Computed values

formula & symmetry & functional & result \\
\hline
I$_6$PaTi & P$\bar{3}$1m, #162 & r2SCAN+U+rVV10 & field gradient Vzz (Ti) 4.66 ×10²¹ V/m²; field gradient's asymmetry (Ti) 0.77; quadrupole coupling size (Ti) 27.9 MHz; highest NQR line (Ti) 5.59 MHz; field gradient Vzz (I) -18.9 ×10²¹ V/m²; field gradient's asymmetry (I) 0.69 \\
H$_2$Li$_2$SSe & Pm, #6 & r²SCAN & field gradient Vzz (S) 17.7 ×10²¹ V/m²; field gradient's asymmetry (S) 0.14; quadrupole coupling size (S) 29.7 MHz; highest NQR line (S) 14.9 MHz \\
La2PdAu2 & C2/m & r²SCAN & field gradient Vzz (Pd) -13.0 ×10²¹ V/m²; field gradient's asymmetry (Pd) 0.70; quadrupole coupling size (Pd) 207 MHz; highest NQR line (Pd) 57.4 MHz \\
NH$_4$Sn(C$_2$O$_4$)F & P2$_1$/c, #14 & r2SCAN+rVV10 & field gradient Vzz (F) 7.57 ×10²¹ V/m²; field gradient's asymmetry (F) 0.31 \\
Cs2Ni(SO4)2·6H2O & P21/c & r2SCAN+U & field gradient Vzz (Cs) 3.20 ×10²¹ V/m²; field gradient's asymmetry (Cs) 0.87; quadrupole coupling size (Cs) 0.266 MHz; highest NQR line (Cs) 0.052 MHz; field gradient Vzz (Ni) -2.31 ×10²¹ V/m²; field gradient's asymmetry (Ni) 0.67 \\
O$_6$Rb$_2$Si$_2$Zn & C222$_1$, #20 & r²SCAN & field gradient Vzz (Rb) 5.55 ×10²¹ V/m²; field gradient's asymmetry (Rb) 0.59; quadrupole coupling size (Rb) 17.9 MHz; highest NQR line (Rb) 9.46 MHz; field gradient Vzz (Zn) 2.93 ×10²¹ V/m²; field gradient's asymmetry (Zn) 0.55 \\
AsTe$_2$Ti$_2$ & R$\bar{3}$m, #166 & r2SCAN+rVV10 & field gradient Vzz (Ti) -1.48 ×10²¹ V/m²; field gradient's asymmetry (Ti) 0.00; quadrupole coupling size (Ti) 8.86 MHz; highest NQR line (Ti) 1.90 MHz; field gradient Vzz (As) -0.48 ×10²¹ V/m²; field gradient's asymmetry (As) 0.00 \\
RuAl2 & Fddd & r²SCAN & field gradient Vzz (Ru) -5.92 ×10²¹ V/m²; field gradient's asymmetry (Ru) 0.76; quadrupole coupling size (Ru) 65.9 MHz; highest NQR line (Ru) 18.1 MHz; field gradient Vzz (Al) -1.97 ×10²¹ V/m²; field gradient's asymmetry (Al) 0.22 \\
CaTi5O11 & Pnma & r²SCAN & field gradient Vzz (Ca) -2.31 ×10²¹ V/m²; field gradient's asymmetry (Ca) 0.27; quadrupole coupling size (Ca) 2.27 MHz; highest NQR line (Ca) 0.484 MHz \\
Cs$_2$H$_2$Te & C2/c, #15 & r2SCAN+rVV10 & field gradient Vzz (Cs) 2.01 ×10²¹ V/m²; field gradient's asymmetry (Cs) 0.01; quadrupole coupling size (Cs) 0.167 MHz; highest NQR line (Cs) 0.036 MHz; field gradient Vzz (H) 3.10 ×10²¹ V/m²; field gradient's asymmetry (H) 0.00 \\
Pu2Rh3Al & R-3m & r²SCAN & field gradient Vzz (Rh) 13.6 ×10²¹ V/m²; field gradient's asymmetry (Rh) 0.73; field gradient Vzz (Al) -2.73 ×10²¹ V/m²; field gradient's asymmetry (Al) 0.09; quadrupole coupling size (Al) 9.67 MHz; highest NQR line (Al) 2.90 MHz \\
AuIrS$_2$ & R$\bar{3}$m, #166 & r²SCAN & field gradient Vzz (S) 2.12 ×10²¹ V/m²; field gradient's asymmetry (S) 0.00; quadrupole coupling size (S) 3.56 MHz; highest NQR line (S) 1.78 MHz \\
CoF$_6$LiNa$_2$ & I4/m, #87 & r2SCAN+U & field gradient Vzz (Na) -0.89 ×10²¹ V/m²; field gradient's asymmetry (Na) 0.00; quadrupole coupling size (Na) 2.24 MHz; highest NQR line (Na) 1.12 MHz; field gradient Vzz (Li) 0.023 ×10²¹ V/m²; field gradient's asymmetry (Li) 0.01 \\
K2AgCaBr5 & Cmc21 & r2SCAN+rVV10 & field gradient Vzz (Ag) 10.4 ×10²¹ V/m²; field gradient's asymmetry (Ag) 0.53; field gradient Vzz (Ca) 0.93 ×10²¹ V/m²; field gradient's asymmetry (Ca) 0.57; quadrupole coupling size (Ca) 0.913 MHz; highest NQR line (Ca) 0.189 MHz \\
BrCl$_5$TiTl$_2$ & I4mm, #107 & r2SCAN+rVV10 & field gradient Vzz (Br) 13.8 ×10²¹ V/m²; field gradient's asymmetry (Br) 0.00; quadrupole coupling size (Br) 103 MHz; highest NQR line (Br) 51.5 MHz \\
Al$_2$CaGeO$_6$ & C2/c, #15 & r²SCAN & field gradient Vzz (Ca) 4.11 ×10²¹ V/m²; field gradient's asymmetry (Ca) 0.67; quadrupole coupling size (Ca) 4.05 MHz; highest NQR line (Ca) 0.826 MHz; field gradient Vzz (Al) -0.98 ×10²¹ V/m²; field gradient's asymmetry (Al) 0.35 \\